DFT results

RhPt₂Zn₄ (I4/mmm)
functional: PBEsol+DMFT
Sommerfeld parameter γ: 4.816 mJ/(mol K²)

Nb₆ON₅ (I4/mmm)
functional: PBEsol+DMFT
Sommerfeld parameter γ: 19.72 mJ/(mol K²)

HfV₂Si₆ (C222)
functional: PBEsol+DMFT
Sommerfeld parameter γ: 7.479 mJ/(mol K²)

TaNbGe (Pnma), (001)-oriented surface, 4.2 Å slab
functional: PBEsol+DMFT
Sommerfeld parameter γ: 4.293 mJ/(mol K²)

Nb2Ag (P4/nmm)
functional: PBEsol+DMFT
Sommerfeld parameter γ: 5.994 mJ/(mol K²)

Hf₄WMn₅ (P4/mmm)
functional: PBEsol+DMFT
Sommerfeld parameter γ: 31.88 mJ/(mol K²)

BaNb₅O₈ (P4/m), (001) in-plane biaxial strain of +0.75%
functional: PBEsol+DMFT
Sommerfeld parameter γ: 5.39 mJ/(mol K²)

MgTiPd2 (Fm-3m)
functional: PBEsol+DMFT
Sommerfeld parameter γ: 9.544 mJ/(mol K²)

CoPtNi4 (Cmmm)
functional: PBEsol+DMFT
Sommerfeld parameter γ: 108.90 mJ/(mol K²)

Ru2Co8In5Ga (I4/mmm)
functional: PBEsol+DMFT
Sommerfeld parameter γ: 158.03 mJ/(mol K²)

Fe2CoMn3 (P2/m), -1% biaxial strain in the (010) plane
functional: PBEsol+DMFT
Sommerfeld parameter γ: 38.340 mJ/(mol K²)

Nb₁₀FeCo (I4/mmm)
functional: PBEsol+DMFT
Sommerfeld parameter γ: 36.11 mJ/(mol K²)

Ni7Al (I4/mmm), -1.5% biaxial strain in the (100) plane
functional: PBEsol+DMFT
Sommerfeld parameter γ: 76.848 mJ/(mol K²)

Pd₃Sn (P6₃/mmc), at the lattice parameters of Ag₃Sn
functional: PBEsol+DMFT
Sommerfeld parameter γ: 3.720 mJ/(mol K²)

MnB (Cmcm)
functional: PBEsol+DMFT
Sommerfeld parameter γ: 23.94 mJ/(mol K²)
experiment: MnB (Pnma): Sommerfeld coefficient = 5.48 mJ/(mol K²)

Sc2TiZn6 (P6/mmm), (10-10) surface, 12.8 Å film
functional: PBEsol+DMFT
Sommerfeld parameter γ: 25.461 mJ/(mol K²)